First-principles data

## tetragonal Ag₉Cu (P4/m, no. 83)
EAM (force field) results
volume of the unit cell: 166.6 Å³
number of formula units Z: 1
volume per atom: 16.66 Å³

## rhombohedral AlSi₂P (R3m, no. 160)
r2SCAN+rVV10 results
volume of the conventional unit cell (hexagonal axes, Z = 3): 244.9 Å³
volume per atom: 20.41 Å³

## Ca2Ir2ZnAl3 (Cm)
DFT-r2SCAN results
unit cell volume (16 atoms): 318.6 Å³

## monoclinic Cs₂Au₂SeS₅ (C2, no. 5)
DFT-PBEsol results
unit-cell volume (20 atoms): 560.2 Å³

## orthorhombic Be₄Si₂O₇(OH)₂ (Cmc2₁, no. 36)
vdW-DF2 results
cell volume V (Z = 4): 637.8 Å³

## Y2Co2Zn (Immm)
DFT-r2SCAN results
cell volume (Z = 2): 186.2 Å³
volume per atom: 18.62 Å³

## monoclinic HfZr₄O (C2/c, no. 15)
r2SCAN+rVV10 results
conventional cell volume (24 atoms): 469.2 Å³
volume per atom: 19.55 Å³

## monoclinic Co₄Pd₃ (C2/m, no. 12)
MEAM (force field) results
conventional cell volume: 178.9 Å³
number of formula units Z: 2